First-principles data

## In₃Ti₂Hf₃ in P6₃/mcm, No. 193, neutral V_{In}, 32-atom cell, from the pure elements
MACE-MPA-0 (machine-learned potential) results
ΔE_f: 2.4 eV

## KAgPtF6 in P-31c
DFT (r2SCAN) results
E above hull: 36 meV/atom
E_coh: 3.51 eV atom⁻¹
theoretical density: 5.57 g/cm3
formation energy per atom including spin-orbit coupling: -1.896 eV atom⁻¹